DFT results

With r2SCAN meta-GGA, we obtain for orthorhombic BaIn2SnZn [Imm2] a NN Zn–In separation of 2.66 Å, a NN Zn–Sn separation of 2.81 Å and a NN Ba–In separation of 3.67 Å.